Computed values

At the r²SCAN+rVV10 with HSE06 band edges level, a cubic ZrN(100) contact to α-Al₄SiC₄(101̄0) (remark: this method failed a lab check: a barrier's change between two metals on one substrate) shows a ΦBn of 0.53 eV and a ΦBp of 1.40 eV.

According to r²SCAN+rVV10, tetragonal La₂Ca₂Sb₂N (space group I4/mmm) has a mean atoms-in-molecules (AIM) charge on Ca of 1.36 e, a mean atoms-in-molecules (AIM) charge on La of 1.53 e, a mean atoms-in-molecules (AIM) charge on Sb of -1.93 e and a mean atoms-in-molecules (AIM) charge on N of -1.91 e.

At the PBEsol+SOC level, rhombohedral Ni₂LiIO₆ (space group R3) shows a largest local magnetic moment (spin contribution) of 1.438 Bohr magnetons and a maximum absolute site-resolved orbital moment m_orb of 0.141 Bohr magnetons.

At the DFT (r2SCAN) level, monoclinic Ga₂SrSi₂O₈ (space group C2/c) (at 300 K) shows a lattice thermal conductivity along the a axis of 1.2 W/mK, a lattice thermal conductivity along the b axis of 1.0 W/mK and a c-axis phonon thermal conductivity kph of 1.0 W/mK.

At the r²SCAN+rVV10 level, Cu2GeTeSe2 (space group Imm2) shows a ΔEf of -0.22 eV per atom.

At the DFT (r2SCAN) level, the (010) face of monoclinic Ga₂Mg₂SrN₄ (space group Cm) (Ga2Mg2SrN4-terminated, with Ga2Mg2SrN4 beneath) shows a surface energy of 1.67 J/m^2.

At the hybrid DFT (HSE06) level, triclinic TiMn₇Ca₇SrO₂₁ (space group P1) shows a calculated Eg (one spin channel) of 3.01 eV.

At the hybrid DFT (HSE06) level, the (Nb_W + N_Se) complex in 2H-WSe₂ (remark: shallow levels aren't counted) shows a maximum stable charge of 0 e and a lowest stable charge state q_min of -2 e.